Simulation summary

Pt2NiAgCo8 (No. 10), under uniaxial strain of +2% in the [010] direction
functional: EAM (force field)
strain-induced change in total energy: 1.128 meV atom⁻¹
uniaxial normal stress (compression negative): 1.589 GPa

L10 VPt, (001)-plane biaxial strain: -1%
functional: PET-OMat-S (machine-learned potential)
strain-induced change in total energy: 4.015 meV atom⁻¹
mean in-plane stress (negative in compression): -4.639 GPa

rock-salt CdSe, +2.4% biaxial strain in (110), no Poisson relaxation
functional: PET-MAD-S 1.6 (machine-learned potential)
strain-induced change in total energy: 10.95 meV atom⁻¹
mean in-plane stress (negative in compression): 3.069 GPa

WIrNi4 (No. 216), -1.5% biaxial strain in (001), no Poisson relaxation
functional: MACE-MPA-0 (machine-learned potential)
strain-induced change in total energy: 13.12 meV atom⁻¹
mean in-plane stress (negative in compression): -12.16 GPa

Ba3SrHf4O12 (No. 38), (001)-plane biaxial strain: +3.6%
functional: GGA-PBEsol
strain-induced change in total energy: 33.16 meV atom⁻¹
mean in-plane stress (negative in compression): 10.13 GPa

Ca4Bi4O8IBr3 (No. 8), (010)-plane biaxial strain: -0.5%
functional: MACE-MPA-0 (machine-learned potential)
strain-induced change in total energy: 0.333 meV atom⁻¹
mean in-plane stress (negative in compression): -0.502 GPa

PdIn2Br4Cl2 (No. 139), under uniaxial strain of -0.5% in the [001] direction
functional: r2SCAN-L
strain-induced change in total energy: 0.134 meV atom⁻¹
uniaxial normal stress (compression negative): -0.090 GPa

Hg3ZnTe4 (Pm), -3.6% uniaxial strain along [100]
functional: Stillinger-Weber (force field)
strain-induced change in total energy: 6.369 meV atom⁻¹
uniaxial normal stress (compression negative): -1.724 GPa